Crystal & Space group & Theory & Upper limit of the energy barrier to polarisation reversal [meV atom⁻¹] & Polar double-well depth (upper bound) [meV atom⁻¹] & Upper limit on the intrinsic ferroelectric switching field E$_{sw}$ [MV/cm] & E$_{nonpolar}$ − E$_{polar}$ [meV atom⁻¹] \\
\hline
Y3AlO6 & Cmc21 & DFT-r2SCAN & 277 & 258 & 327 & 258 \\
hexagonal monosodium phosphoramidate & No. 173 & DFT-r2SCAN & 185 & 185 & 132 & 185 \\